DFT results

trigonal RbTl3Mn2Cl9 (No. 164)
functional: r²SCAN+U+rVV10
density of states at the Fermi level: 0.15 per eV per atom

hexagonal SrMg2Cu9 (No. 194)
functional: r2SCAN meta-GGA
principal plasma energy ratio ħω_p,mid/ħω_p,max: 0.64
planar-surface αs: 23 %
visible light transmittance of a film 10 nm thick: 37 %
−ε1/ε2 at 633 nm: 1.40
spectral reflectance at 633 nm: 76 %
polarised reflectance contrast ΔR at 633 nm: 8 points

orthorhombic BaTeSe3 (No. 62), (0 0 1) face, terminated by Se over Ba, from the bulk band edges
functional: r²SCAN+rVV10
surface ionization energy: 4.82 eV

SrAl4O7(100)/Sr3P2O8(0001) heterostructure
functional: r²SCAN+rVV10 with HSE06 band edges
band offset VBM(film) − VBM(substrate): 0.03 eV
band offset CBM(film) − CBM(substrate): -1.91 eV

trigonal Mg3Cd2O4(OH)2 (No. 164)
functional: r²SCAN+rVV10
me* in the ab plane: 0.33 m_0
electron effective mass along the c axis: 0.55 m_0

hexagonal MgFe2 (No. 194)
functional: r2SCAN meta-GGA
plasma frequency ωp: 4.74 eV
r.m.s. Fermi speed: 5.60 ×10⁵ m/s
interconnect figure of merit ρλ: 15.5 ×10⁻¹⁶ Ω m²
minimum plasma frequency: 4.68 eV
largest intraband plasma frequency: 4.86 eV
resistivity–mean free path product along the best axis: 13.3 ×10⁻¹⁶ Ω m²

hexagonal Ta2CuZn3 (No. 194)
functional: r2SCAN meta-GGA
volume-normalized absorption cross section of a small nanosphere in water (400–700 nm): 18 μm²/μm³
volume-normalized absorption cross section of a small nanosphere in water (700–1350 nm): 4.6 μm²/μm³

orthorhombic HfZrTiIr (No. 44)
functional: r2SCAN meta-GGA
modulus of rigidity (G): 61.9 GPa
elastic modulus (E): 162 GPa
Poisson coefficient: 0.31
crystal density: 11.5 g/cc
inverse volume compressibility: 141 GPa
universal anisotropy: 0.32

monoclinic Rb3Ce2ScTe6 (No. 12)
functional: r²SCAN+rVV10
ΔHf: -1.59 eV/atom

Ba2ZnO3 (C2/c)
functional: r2SCAN meta-GGA
Fröhlich binding energy for holes: 333 meV
electron Fröhlich polaron binding energy: 101 meV

orthorhombic Cs2SeS2 (No. 36), under uniaxial strain of -2% in the [001] direction
functional: HSE06 hybrid DFT
effective mass of electrons: 0.62 m_0

orthorhombic C5H5CuN3O5 (No. 62)
functional: r²SCAN+rVV10
modulus of rigidity (G): 11.1 GPa
elastic modulus (E): 29.9 GPa
Poisson coefficient: 0.35
crystal density: 2.22 g/cc
inverse volume compressibility: 32.1 GPa
universal anisotropy: 10

orthorhombic Rb2TaI2Br4 (No. 69)
functional: r²SCAN+rVV10
minimum tantalum–bromine bond distance d_min: 2.52 Å
minimum tantalum–iodine bond distance d_min: 2.82 Å
minimum rubidium–iodine bond distance d_min: 3.75 Å

rhombohedral Au5Zn5Al2 (No. 166)
functional: r2SCAN meta-GGA
remark: metallic, and in good metals electrons carry most of the heat
K/G: 6.24
longitudinal sound velocity: 3.39 km/s
vt: 1.23 km/s
Debye-averaged speed of sound: 1.40 km/s
ΘD: 164 K
minimum phonon thermal conductivity: 0.50 W/(m K)

cubic K2SiH6 (No. 225)
functional: r²SCAN+D3(BJ)
volume: 12.3 Å³ per atom

orthorhombic Ca2Ir3As4 (No. 69)
functional: r2SCAN meta-GGA
volume: 19.6 Å³ per atom